crystal & symmetry & functional & result \\
\hline
rhombohedral As$_2$LuSc & #166 & r2SCAN & conventional cell volume (hexagonal axes, 12 atoms) 260.0 Å³ \\
B2 IrTi & - & r2SCAN+rVV10 & unit cell volume 29.62 Å³; number of atoms in the cell 2 \\
tetragonal CdCuS$_2$ & #115 & RPBE & cell volume V 90.18 Å³; number of formula units Z 1 \\
cubic silver (Ag) & #225 & AM05 & unit cell volume 66.56 Å³; number of atoms in the cell 4 \\
cubic Co$_3$Fe$_5$ & #229 & r2SCAN & conventional cell volume 182.6 Å³; number of atoms in the cell 16 \\
rhombohedral AuCu$_6$Ni$_2$ & #166 & r2SCAN & unit cell volume (hexagonal axes, Z = 3) 325.1 Å³; volume per atom 12.04 Å³ \\
tetragonal CrMnO$_2$ & #141 & PBE & cell volume V (Z = 4) 190.5 Å³ \\
orthorhombic molybdenum borocarbide (Mo$_2$BC) & #63 & B3LYP & unit cell volume 167.7 Å³; number of formula units Z 4 \\
B20 nickel monosilicide & - & r2SCAN & conventional cell volume 89.01 Å³; number of formula units Z 4; volume per atom 11.13 Å³ \\
Co5Ga & C2/m & MACE-MPA-0 (machine-learned potential) & cell volume V (Z = 2) 136.8 Å³; volume per atom 11.40 Å³ \\
tetragonal CaP$_4$Sn$_2$Zn & #82 & r2SCAN & cell volume 412.2 Å³; number of formula units Z 2; volume per atom 25.76 Å³ \\
rhombohedral AgCu$_3$O$_2$ & #166 & r2SCAN & volume of the conventional unit cell (hexagonal axes) 255.4 Å³; number of formula units Z 3 \\
TaReMoP3 & Amm2 & rVV10 & cell volume V 183.0 Å³; number of formula units Z 2; volume per atom 15.25 Å³ \\
tetragonal Br$_3$Cl$_3$Cs$_2$Sn$_2$ & #99 & PBEsol & unit cell volume 363.2 Å³; number of formula units Z 1 \\
monoclinic C$_{17}$H$_{15}$BrF$_3$NO$_3$ & #4 & r2SCAN+rVV10 & volume of the unit cell (80 atoms) 833.6 Å³ \\
tetragonal RhRuTaTi & #99 & PET-OMat-S (machine-learned potential) & cell volume V 61.56 Å³; number of atoms in the cell 4 \\